monoclinic La2C2F in C2/c, no. 15 by r2SCAN → Vzz at the La nucleus 10.8 ×10²¹ V/m², ηQ(La) 0.72, size of the La NMR quadrupolar coupling CQ 54.0 MHz, frequency of the uppermost La NQR line 10.9 MHz, Vzz at the C nucleus -3.54 ×10²¹ V/m², ηQ(C) 0.49
Pt6AgAuB2 in P6/mmm by r2SCAN → Vzz at the Ag nucleus -2.88 ×10²¹ V/m², ηQ(Ag) 0.00, ηQ(B) 0.00
La8ScIn2 in Immm by r2SCAN → Vzz at the Sc nucleus -1.90 ×10²¹ V/m², ηQ(Sc) 0.05, size of the Sc NMR quadrupolar coupling CQ 10.1 MHz, frequency of the uppermost Sc NQR line 2.16 MHz, Vzz at the In nucleus 4.69 ×10²¹ V/m², ηQ(In) 0.18
monoclinic Cs2KSnF8 in P2/m, no. 10 by r2SCAN → Vzz at the Cs nucleus -13.2 ×10²¹ V/m², ηQ(Cs) 0.23, size of the Cs NMR quadrupolar coupling CQ 1.09 MHz, frequency of the uppermost Cs NQR line 0.233 MHz, Vzz at the K nucleus 3.11 ×10²¹ V/m², ηQ(K) 0.86
rhombohedral CaHgAl2Br8 in R-3, no. 148 by r²SCAN+rVV10 → Vzz at the Ca nucleus -0.12 ×10²¹ V/m², ηQ(Ca) 0.00, size of the Ca NMR quadrupolar coupling CQ 0.118 MHz, frequency of the uppermost Ca NQR line 0.025 MHz, Vzz at the Al nucleus -1.95 ×10²¹ V/m², ηQ(Al) 0.00
tetragonal Ca2SiO3Cl2 in I4/m, no. 87 by r2SCAN → Vzz at the Ca nucleus 3.82 ×10²¹ V/m², ηQ(Ca) 0.57, size of the Ca NMR quadrupolar coupling CQ 3.77 MHz, frequency of the uppermost Ca NQR line 0.780 MHz, Vzz at the Si nucleus -5.06 ×10²¹ V/m², ηQ(Si) 0.30
monoclinic RbNaRu2O8 in P2/c, no. 13 by r2SCAN → Vzz at the Rb nucleus -4.23 ×10²¹ V/m², ηQ(Rb) 0.61, size of the Rb NMR quadrupolar coupling CQ 13.7 MHz, frequency of the uppermost Rb NQR line 7.25 MHz, Vzz at the Na nucleus -0.99 ×10²¹ V/m², ηQ(Na) 0.48
tetragonal ThRu4B4 in I4_1/acd, no. 142 by r2SCAN → Vzz at the Th nucleus -8.73 ×10²¹ V/m², ηQ(Th) 0.54, size of the Th NMR quadrupolar coupling CQ 657 MHz, frequency of the uppermost Th NQR line 187 MHz, Vzz at the Ru nucleus 5.08 ×10²¹ V/m², ηQ(Ru) 0.80
monoclinic HfZrTiNi2Pd2As4 in Pm, no. 6 by r2SCAN → Vzz at the Hf nucleus 12.5 ×10²¹ V/m², ηQ(Hf) 0.60, size of the Hf NMR quadrupolar coupling CQ 1015 MHz, frequency of the uppermost Hf NQR line 209 MHz, Vzz at the Zr nucleus -2.61 ×10²¹ V/m², ηQ(Zr) 0.61
monoclinic IrCuZn3 in C2/m, no. 12 by r2SCAN → Vzz at the Cu nucleus 1.66 ×10²¹ V/m², ηQ(Cu) 0.35, size of the Cu NMR quadrupolar coupling CQ 8.85 MHz, frequency of the uppermost Cu NQR line 4.51 MHz
Eu(NO3)(OH)2 in P21 by r²SCAN+rVV10 → Vzz at the N nucleus -0.76 ×10²¹ V/m², ηQ(N) 0.83, size of the N NMR quadrupolar coupling CQ 0.377 MHz, frequency of the uppermost N NQR line 0.361 MHz
triclinic C5H8N2O in P-1, no. 2 by r²SCAN+rVV10 → Vzz at the O nucleus -13.7 ×10²¹ V/m², ηQ(O) 0.41, size of the O NMR quadrupolar coupling CQ 8.48 MHz, frequency of the uppermost O NQR line 2.47 MHz
tetragonal C14H24FeKN8 in I4/m, no. 87 by r²SCAN+rVV10 → Vzz at the K nucleus -1.67 ×10²¹ V/m², ηQ(K) 0.18, size of the K NMR quadrupolar coupling CQ 2.43 MHz, frequency of the uppermost K NQR line 1.22 MHz, Vzz at the Fe nucleus -12.6 ×10²¹ V/m², ηQ(Fe) 0.20
tetragonal SrNi2P2 in I4/mmm, no. 139 by r2SCAN → Vzz at the Sr nucleus -1.12 ×10²¹ V/m², ηQ(Sr) 0.00, size of the Sr NMR quadrupolar coupling CQ 8.22 MHz, frequency of the uppermost Sr NQR line 1.37 MHz, Vzz at the Ni nucleus 1.46 ×10²¹ V/m², ηQ(Ni) 0.00
orthorhombic ScZrSi2 in Amm2, no. 38 by r2SCAN → Vzz at the Sc nucleus 0.48 ×10²¹ V/m², ηQ(Sc) 0.18, size of the Sc NMR quadrupolar coupling CQ 2.53 MHz, frequency of the uppermost Sc NQR line 0.541 MHz, Vzz at the Zr nucleus 1.49 ×10²¹ V/m², ηQ(Zr) 0.19
tetragonal SrMg6Zn2 in P4/mmm, no. 123 by r2SCAN → Vzz at the Sr nucleus 2.01 ×10²¹ V/m², ηQ(Sr) 0.00, size of the Sr NMR quadrupolar coupling CQ 14.9 MHz, frequency of the uppermost Sr NQR line 2.48 MHz, Vzz at the Zn nucleus -1.13 ×10²¹ V/m², ηQ(Zn) 0.00
trigonal Y2Au6In in P-3m1, no. 164 by r2SCAN → Vzz at the Y nucleus -4.50 ×10²¹ V/m², ηQ(Y) 0.00, Vzz at the In nucleus 3.11 ×10²¹ V/m², ηQ(In) 0.00, size of the In NMR quadrupolar coupling CQ 58.1 MHz, frequency of the uppermost In NQR line 9.68 MHz
LuRh3C in Pm-3m by r2SCAN → Vzz at the Lu nucleus 0.00 ×10²¹ V/m², Vzz at the Rh nucleus 1.19 ×10²¹ V/m², ηQ(Rh) 0.00, Vzz at the C nucleus 0.00 ×10²¹ V/m²
monoclinic LaSnBr5 in P2_1/m, no. 11 by r²SCAN+rVV10 → Vzz at the La nucleus -6.08 ×10²¹ V/m², ηQ(La) 0.19, size of the La NMR quadrupolar coupling CQ 30.3 MHz, frequency of the uppermost La NQR line 6.46 MHz, Vzz at the Sn nucleus -5.43 ×10²¹ V/m², ηQ(Sn) 0.55
hexagonal moly disilicide by r2SCAN → Vzz at the Mo nucleus -3.28 ×10²¹ V/m², ηQ(Mo) 0.17, size of the Mo NMR quadrupolar coupling CQ 1.74 MHz, frequency of the uppermost Mo NQR line 0.520 MHz, Vzz at the Si nucleus -1.59 ×10²¹ V/m², ηQ(Si) 0.83
trigonal SrMnCr2O8 in P-3m1, no. 164 by r²SCAN+U → Vzz at the Sr nucleus -11.0 ×10²¹ V/m², ηQ(Sr) 0.00, size of the Sr NMR quadrupolar coupling CQ 81.4 MHz, frequency of the uppermost Sr NQR line 13.6 MHz, Vzz at the Mn nucleus -2.30 ×10²¹ V/m², ηQ(Mn) 0.00
orthorhombic YMgScSe4 in Imma, no. 74 by r²SCAN+rVV10 → Vzz at the Y nucleus 0.92 ×10²¹ V/m², ηQ(Y) 0.51, Vzz at the Mg nucleus 0.167 ×10²¹ V/m², ηQ(Mg) 0.59, size of the Mg NMR quadrupolar coupling CQ 0.804 MHz, frequency of the uppermost Mg NQR line 0.228 MHz
NaMn2AcF8 in I-4 by r²SCAN+U → Vzz at the Na nucleus 0.046 ×10²¹ V/m², ηQ(Na) 0.00, size of the Na NMR quadrupolar coupling CQ 0.117 MHz, frequency of the uppermost Na NQR line 0.058 MHz, Vzz at the Ac nucleus -0.53 ×10²¹ V/m², ηQ(Ac) 0.00
tetragonal Mg5Ag4In in P4/mmm, no. 123 by r2SCAN → Vzz at the In nucleus -2.53 ×10²¹ V/m², ηQ(In) 0.00, size of the In NMR quadrupolar coupling CQ 47.2 MHz, frequency of the uppermost In NQR line 7.86 MHz
triclinic ThU8O18 in P-1, no. 2 by r²SCAN+U → Vzz at the Th nucleus 11.9 ×10²¹ V/m², ηQ(Th) 0.66, size of the Th NMR quadrupolar coupling CQ 897 MHz, frequency of the uppermost Th NQR line 251 MHz
Zr3GaN in Cmcm by r2SCAN → Vzz at the Ga nucleus 7.40 ×10²¹ V/m², ηQ(Ga) 0.59, size of the Ga NMR quadrupolar coupling CQ 30.6 MHz, frequency of the uppermost Ga NQR line 16.2 MHz, Vzz at the N nucleus 0.50 ×10²¹ V/m², ηQ(N) 0.76
Ba2SrAl2Si2 in Immm by r2SCAN → Vzz at the Ba nucleus -1.97 ×10²¹ V/m², ηQ(Ba) 0.40, size of the Ba NMR quadrupolar coupling CQ 11.2 MHz, frequency of the uppermost Ba NQR line 5.76 MHz, Vzz at the Sr nucleus -2.56 ×10²¹ V/m², ηQ(Sr) 0.98
CsVS2 in C2/c by r²SCAN+rVV10 → Vzz at the Cs nucleus -3.54 ×10²¹ V/m², ηQ(Cs) 0.80, size of the Cs NMR quadrupolar coupling CQ 0.294 MHz, frequency of the uppermost Cs NQR line 0.059 MHz, Vzz at the V nucleus -7.97 ×10²¹ V/m², ηQ(V) 0.21
trigonal Y6MgSn2S14 in P3, no. 143 by r2SCAN → Vzz at the Mg nucleus 0.037 ×10²¹ V/m², ηQ(Mg) 0.00, size of the Mg NMR quadrupolar coupling CQ 0.177 MHz, frequency of the uppermost Mg NQR line 0.053 MHz
V2FePt9 in P4/mmm by r2SCAN → Vzz at the V nucleus -2.58 ×10²¹ V/m², ηQ(V) 0.00, size of the V NMR quadrupolar coupling CQ 3.24 MHz, frequency of the uppermost V NQR line 0.695 MHz, Vzz at the Fe nucleus 3.15 ×10²¹ V/m², ηQ(Fe) 0.00
orthorhombic Pt5Al2Ge in Pbam, no. 55 by r2SCAN → Vzz at the Al nucleus 1.97 ×10²¹ V/m², ηQ(Al) 0.29, size of the Al NMR quadrupolar coupling CQ 6.98 MHz, frequency of the uppermost Al NQR line 2.06 MHz, Vzz at the Ge nucleus 9.05 ×10²¹ V/m², ηQ(Ge) 0.70
monoclinic CaNb3O8 in Cm, no. 8 by r2SCAN → Vzz at the Ca nucleus -1.27 ×10²¹ V/m², ηQ(Ca) 0.72, size of the Ca NMR quadrupolar coupling CQ 1.25 MHz, frequency of the uppermost Ca NQR line 0.253 MHz